| Formula | Symmetry | Theory | Remark | Result |
|---|---|---|---|---|
| Be3As2 | P63/mmc | r2SCAN+rVV10 | - | unit-cell volume (10 atoms) 152.5 Å³ |
| monoclinic Ag4Au4Al | No. 8 | r2SCAN+SOC | - | unit-cell volume (Z = 2) 305.9 Å³ |
| monoclinic Sn5SSe4 | No. 12 | DFT-r2SCAN | - | unit-cell volume 534.3 Å³; number of formula units Z 2 |
| cubic TlHgF3 | No. 221 | DFT-r2SCAN | doubtful: two programs disagree under PBEsol | unit-cell volume 93.40 Å³; number of atoms in the cell 5 |
| orthorhombic C4H4N6S4Zn | No. 19 | r2SCAN+rVV10 | - | unit-cell volume 993.3 Å³; number of formula units Z 4 |
| orthorhombic Cs3AgSn4 | No. 44 | DFT-r2SCAN | - | unit-cell volume 719.5 Å³; number of formula units Z 2 |
| ZrPtGe2 | P4/nmm | r2SCAN+rVV10 | - | unit-cell volume (8 atoms) 137.6 Å³; volume per atom 17.20 Å³ |
| Cr4Ir2O9F2 | C2/m | PBE+U | - | unit-cell volume (34 atoms) 415.5 Å³ |
| cubic Rh2CuAl | No. 225 | OFR2 | - | unit-cell volume (Z = 4) 205.7 Å³ |
| orthorhombic Ti2PtRuSi2 | No. 31 | DFT-r2SCAN | - | unit-cell volume 175.2 Å³; number of formula units Z 2; volume per atom 14.60 Å³ |
| HfTaN2 | R3m | DFT-PBEsol | - | unit-cell volume (hexagonal axes, 12 atoms) 164.5 Å³ |
| cubic NaAg3TiS4 | No. 215 | PET-MAD-S 1.6 (machine-learned potential) | - | unit-cell volume 218.6 Å³; number of atoms in the cell 9 |
| KIF6 | Fm-3m | PBE0 | - | unit-cell volume (Z = 4) 810.2 Å³; volume per atom 25.32 Å³ |
| monoclinic Pb2ZrSnSe6 | No. 8 | MACE-MPA-0 (machine-learned potential) | - | unit-cell volume 696.5 Å³; number of formula units Z 2 |
| trigonal BaInBi | No. 156 | DFT-PBEsol | - | unit-cell volume (3 atoms) 108.3 Å³; volume per atom 36.10 Å³ |
| hexagonal VIr3 | No. 194 | r2SCAN+SOC | - | unit-cell volume (8 atoms) 110.2 Å³ |